Computed values

[DFT (r2SCAN)] orthorhombic MnFe14Al in Cmmm, #65: mass per unit volume = 7.50 g cm⁻³
[DFT (r2SCAN)] Mg3TaRh4 in R-3m: electric field gradient Vzz at Ta = -0.52 ×10²¹ V/m², Ta quadrupolar asymmetry parameter ηQ = 0.00, modulus of the tantalum nuclear quadrupole coupling e²Qq/h = 39.6 MHz, highest Ta NQR frequency = 8.50 MHz